Calculated properties

We ran r2SCAN+U+rVV10 on Na$_{5}$TiCl$_{8}$ (Cmmm) and found that its net moment is 0.07 μB/atom.

We ran DFT-r2SCAN on Zr$_{2}$CoP (P2$_{1}$/m) and found that its net moment is 0.00 μB/atom.

When Ba$_{2}$LaWO$_{6}$ (P2$_{1}$/c) is calculated with r2SCAN+U (remark: the magnetic order is undecided), the net moment is 0.10 μB/atom.

We ran r2SCAN+U on Li4Cr3Ti2V3O16 (P1) and found that its net moment is 0.00 μB/atom.

When BaCa$_{7}$Ge$_{16}$O$_{40}$ (C2) is calculated with DFT-HSE06, the net moment is 0.00 μB/atom.

We ran r2SCAN+rVV10 on Cu$_{2}$ZnSiTe$_{3}$S (P1) and found that its net moment is 0.00 μB/atom.

When SrCaVO3 (P2/c) (2 + 2 superlattice) is calculated with HSE12s (remark: not the ground state), the net moment is 0.50 μB/atom.

When Ca$_{2}$ZrTiGe$_{2}$O$_{10}$ (P$\bar{1}$) is calculated with DFT-r2SCAN, the net moment is 0.00 μB/atom.

When Sr2CoIr (R3m) is calculated with r2SCAN+rVV10, the net moment is 0.00 μB/atom.

When Fe$_{3}$NiB$_{2}$ (Fmm2) is calculated with DFT-r2SCAN, the net moment is 1.23 μB/atom.

We ran r2SCAN+rVV10 on Ra$_{2}$AmS$_{6}$ (P4$_{2}$/nmc) and found that its net moment is 0.56 μB/atom.

We ran r2SCAN+rVV10 on Tl$_{3}$Bi$_{2}$PuS$_{6}$ (C2/m) and found that its net moment is 0.00 μB/atom.

We ran r2SCAN+U on YbCu3Mn4O12 (Im-3) and found that its net moment is 0.55 μB/atom.

We ran r2SCAN+U on NaMgFeF$_{6}$ (P321) and found that its net moment is 0.56 μB/atom.

When Rb$_{2}$Pu$_{2}$O$_{7}$ (P2$_{1}$/c) is calculated with r2SCAN+U, the net moment is 0.00 μB/atom.

When MnRh$_{2}$Al$_{3}$ (P4/mmm) ((001) plane strained biaxially by +0.75%) is calculated with LDA (VWN), the net moment is 0.34 μB/atom.

We ran DFT-r2SCAN on BaCuCrSe$_{3}$ (Cmcm) and found that its net moment is 0.50 μB/atom.

We ran DFT-PBEsol on MnAg3Se4 (I-42m) (spins alternating (001) planes) and found that its net moment is 0.00 μB/atom.

We ran DFT-r2SCAN on NbCoNiB$_{2}$ (I$\bar{4}$m2) and found that its net moment is 0.00 μB/atom.

When CaLaNi$_{4}$ (F$\bar{4}$3m) is calculated with DFT-r2SCAN, the net moment is 0.00 μB/atom.

We ran r2SCAN+rVV10 on KEu$_{2}$I$_{5}$ (P2$_{1}$/c) and found that its net moment is 1.75 μB/atom.

We ran DFT-HSE06 on wolframite-type NiMoO4 (P2/c) (at 10 GPa) and found that its net moment is 0.33 μB/atom.

We ran r2SCANh on Ba$_{3}$SrV$_{2}$W$_{2}$O$_{12}$ (R$\bar{3}$) and found that its net moment is 0.00 μB/atom.

We ran DFT-r2SCAN on AgZn$_{2}$GaS$_{4}$ (I$\bar{4}$2m) and found that its net moment is 0.00 μB/atom.